{"compound": "Sr3Cu2Zn2Sb4", "space_group": "P-3m1", "method": "r²SCAN", "magnetic moment [μB per formula unit]": 0.00}